First-principles data

compound  space group  case  method  remark  result
hafnium zirconium oxide HfZrO4  No. 7  tantalum at the hafnium position adjacent to a hafnium vacancy, compositionally ordered alloy  HSE  Ta_Hf–v_Hf(-4) may not be converged  transition level above valence band (-3/-4) 5.28 eV; transition level below conduction band (-3/-4) 0.30 eV
NdBi2O4Br  P4/mmm  Sn on Bi's site  HSE  4f levels left out  transition level above valence band (+1/0) 1.28 eV; transition level below conduction band (+1/0) 0.86 eV; transition level above valence band (0/-1) 1.56 eV; transition level below conduction band (0/-1) 0.58 eV